DFT results

crystal, symmetry, functional, remark, net magnetic moment [μB per formula unit]
Hg32Be6RuSbSe40, P2, r2SCAN+rVV10, -, 0.00
AgBiO2, Aem2, optB86b-vdW, -, 0.00
Ba4Bi2Te, I4/mmm, hybrid DFT (HSE06), -, 0.00
AgCo7, P4/mmm, DFT (r2SCAN), doubtful: two programs disagree under PBEsol; another spin order may be lower, 12.94
Ti3InC2, R3m, DFT-PBEsol, -, 0.00
Ba4Se, Pm-3m, r2SCAN+rVV10, -, 0.00
CaLaFe2O6, Fm-3m, DFT-PBE, another spin order may be lower, 6.45
B2 ruthenium aluminide, Pm-3m, vdW-DF2, -, 0.00
In2RuMoSe6, P-1, r2SCAN+rVV10, -, 0.00
TiAgAu, I4mm, rev-vdW-DF2, -, 0.38
Ca2NpHfN4, P2/m, DFT (r2SCAN), -, 0.00
manganese telluride, P4/nmm, DFT (r2SCAN), -, 0.00